DFT results

compound, space group, system, theory, result, measured
tetragonal K2TlCl3, "P4/mmm, no. 123", gap: HSE06, the Bethe-Salpeter equation (on r2SCAN's bands), lowest singlet exciton binding energy from the Bethe–Salpeter equation 0.855 eV; energy separation from S_1 to the first bright excitonic state 0.000 meV; energy of the first non-dark singlet exciton relative to the lowest singlet 0.000 meV; total oscillator strength f_tot of the first bright exciton 5.26 per nm³; lowest bright exciton oscillator strength for optimally polarised light 7.9 per nm³; E(S_1) − E(T_1) 372.9 meV, -
orthorhombic PbCuScS3, "Cmcm, no. 63", -, r2SCAN+rVV10, atomic volume 19.6 Å^3/atom, -
orthorhombic LiBaCl3, "Cmcm, no. 63", -, r²SCAN, atomic volume 24.7 Å^3/atom, -
TiWB2, Amm2, -, r²SCAN, volumetric mass density 10.27 g cm⁻³; decomposition energy ΔE_d (compound minus competing phases) 11 meV per atom; E_coh 7.08 eV/atom; electronic DOS g(E_F) 0.18 per eV per atom, -
rutile titanium dioxide, "P42/mnm, no. 136", "(110) slab, 6.6 Å slab", PBE, E_vac − E_CBM 5.09 eV, "TiO2 (rutile, P42/mnm): surface electron affinity 4 eV"
orthorhombic Ba3SrFeO5, "Cmcm, no. 63", -, r2SCAN+U, magnetic moment 0.00 μ_B/atom, -
triclinic AgIn2Se3I, "P1, no. 1", -, r2SCAN+rVV10, magnetic moment 0.00 μ_B/atom, -
cubic Ag3Pb, "Pm-3m, no. 221", -, PBEsol, volumetric mass density 11.47 g cm⁻³; mean NN distance 3.006 angstrom; a-axis lattice constant 4.251 angstrom; Pb–neighbour distance averaged over the 12 closest atoms 3.006 angstrom; Ag–neighbour distance averaged over the 12 closest atoms 3.006 angstrom, -